{"compound": "Nb₅Ag", "space_group": "Cmmm, no. 65", "method": "r²SCAN", "distance from Ag to its farthest first-shell neighbor [Å]": 3.371}